Ba2SiSe4 (P21/c) by r2SCAN+rVV10 -> EFG tensor eigenvalue V_zz for Si -0.77 ×10²¹ V/m², electric field gradient asymmetry η at the silicon nucleus 0.68
amorphous 40.8In2O3-35.2SiO2-23.9MgO (mol%) by r²SCAN (remark: a learned potential made the glass) -> ε_s 10.970
MgZn4S5 (P3m1), Zn antisite on the S site (Zn_S), site 1b at 1/3 2/3 0.82, in the growth that favours it most by r2SCAN with HSE06 band edges -> energy of formation for net charge +2 with the electron chemical potential at the VBM -0.64 eV, energy of formation for net charge +1 with the electron chemical potential at the VBM 1.04 eV, energy of formation for net charge 0 with the electron chemical potential at the VBM 3.04 eV, energy of formation for net charge -1 with the electron chemical potential at the VBM 5.92 eV, energy of formation for net charge -2 with the electron chemical potential at the VBM 9.37 eV
Sn5Bi (P6/mmm) by r²SCAN -> real permittivity ε′ at 633 nm -27, absorptive part ε_2 of the complex permittivity for 633 nm light 20
K2Li2SeS (P4mm) by r²SCAN -> m_h (∥ ab) 1.0 m₀, c-axis hole mass m_h,c 44 m₀
Sr4Ca3Ag2 (C2/m) by r²SCAN -> nearest-neighbour Ca–Ag distance 3.08 Å, nearest-neighbour Sr–Ag distance 3.27 Å, nearest-neighbour Sr–Ca distance 3.99 Å
Sc2S3 (Fddd), +1.2% biaxial strain in the (001) plane by HSE06 (remark: doubtful) -> electron effective mass 0.47 m₀
BaSb2O6 (P-31m), holes by r2SCAN + spin-orbit coupling -> thermopower at 600 K for a doping level of 1e+18 cm⁻³ 858 uV/K, thermopower at 600 K for a doping level of 1e+19 cm⁻³ 660 uV/K, thermopower at 600 K for a doping level of 1e+20 cm⁻³ 462 uV/K, thermopower at 600 K for a doping level of 1e+21 cm⁻³ 263 uV/K
In substituting for Ga at the Pd(001)/GaN(0001) interface, 1.42×10¹⁴ per cm² by HSE06 (remark: an idealized interface; the same calculation in r2SCAN failed its lab check on Si and Ge) -> interfacial segregation energy relative to bulk GaN -0.96 eV
NaH (Pm-3m) by r²SCAN -> mean Bader effective charge Q_B of Na 0.84 e, mean Bader effective charge Q_B of H -0.84 e
Sr3Pt4Zn7 (C2/m) by r²SCAN -> compression modulus 71 GPa
junction between AlGaN (68.75% Al) and AlN grown on AlN(0001) by HSE06 + spin-orbit coupling (remark: this method failed a lab check: barrier for holes) -> VBM of Al0.6875Ga0.3125N relative to AlN 0.279 eV